At the r2SCAN+D4 level, GeH₄ (P4̄3m, No. 215) shows a volume of the conventional unit cell (Z = 1) of 77.15 Å³. According to r²SCAN, Rh₃In₇ (Im3̄m, No. 229) has a unit-cell volume (40 atoms) of 834.8 Å³. At the rVV10 level, ordered MgNbI₀.₅Br₃.₅ (Cm, No. 8) shows a unit cell volume of 655.3 Å³ and a number of atoms in the cell of 24. At the GGA-PBEsol level, VRuSi (P31m, No. 157) shows a unit cell volume (9 atoms) of 119.7 Å³. According to r²SCAN, westerveldite (FeAs) has a unit cell volume (Z = 4) of 112.1 Å³. At the HSE level, Rb₃AuSn₄ (Pmmn, No. 59) shows a conventional cell volume (Z = 2) of 646.1 Å³. At the GGA-PBE level, NaI (Pm-3m) shows a volume of the conventional unit cell (Z = 1) of 67.15 Å³ and a volume per atom of 33.58 Å³. According to r²SCAN, Pd₇Bi₂Te₂ (C2/m, No. 12) has a unit cell volume (22 atoms) of 436.7 Å³. According to r2SCAN+D4, Hf₈Te₇ (I4mm, No. 107) has a volume of the unit cell of 804.9 Å³, a number of atoms in the cell of 30 and a volume per atom of 26.83 Å³. According to GGA-PBEsol, AuB (Fmmm, No. 69) has a unit cell volume of 225.8 Å³ and a number of atoms in the cell of 16. According to r²SCAN, Cs₄Mg₃Cl₂F₈ (Cmce, No. 64) has a volume of the unit cell of 1399 Å³ and a number of atoms in the cell of 68. At the GGA-PBEsol level, Pd₈Zn₂Pb (C2/m, No. 12) shows a cell volume V (Z = 2) of 330.2 Å³. According to BEEF-vdW, Sc₂Pt₂BiSb (P4̄m2, No. 115) has a cell volume V (Z = 1) of 137.0 Å³. At the r2SCAN+U level, Sr(VO)₂(AsO₄)₂ (P2₁2₁2₁, No. 19) shows a cell volume (60 atoms) of 784.8 Å³ and a volume per atom of 13.08 Å³. According to r²SCAN, Zr3CN2 (P-3m1) has a conventional cell volume (Z = 1) of 74.56 Å³ and a volume per atom of 12.43 Å³. According to r2SCAN+D4, Cs₃ClI₂ (P3̄m1, No. 164) has a volume of the conventional unit cell of 313.4 Å³ and a number of formula units Z of 1. According to GGA-PBEsol, Mo₂NbCN₂ (Pm, No. 6) has a volume of the conventional unit cell (Z = 1) of 65.31 Å³. According to r²SCAN, CoAs (P63/mmc) has a unit-cell volume of 54.16 Å³ and a number of formula units Z of 2. According to r²SCAN, MnCrAsO₆ (P312, No. 149) has a unit cell volume (Z = 1) of 84.33 Å³. At the GGA-PBE level, Ga₂BC₂ (I4/mmm, No. 139) shows a unit cell volume of 113.4 Å³, a number of formula units Z of 2 and a volume per atom of 11.34 Å³. At the SevenNet-l3i5 (machine-learned potential) level, Sc₂LuAlO₆ (R3, No. 146) shows a unit-cell volume (hexagonal axes, Z = 3) of 341.9 Å³. At the PET-OMat-S (machine-learned potential) level, cubic CsGeBr3 (Pm-3m) shows a volume of the unit cell (5 atoms) of 177.2 Å³. At the optB88-vdW level, MoRu₂Ni₂ (Fmm2, No. 42) shows a unit-cell volume (Z = 4) of 262.1 Å³. According to r²SCAN, CrB-type YSi has a conventional cell volume of 173.8 Å³, a number of formula units Z of 4 and a volume per atom of 21.73 Å³.